TiTaB2 (Amm2, #38) / r2SCAN, with independent particles / extinction coefficient k of the film at 193 nm: 2.13 / index of refraction of the film at 193 nm: 2.10 / thickness giving an optical density (OD) of 3 at a wavelength of 193 nm: 49 nm
Mg3GaN3 (R3m, #160) / r2SCAN with the gap of HSE06, with independent particles / extinction coefficient k of the film at 193 nm: 1.08 / index of refraction of the film at 193 nm: 2.42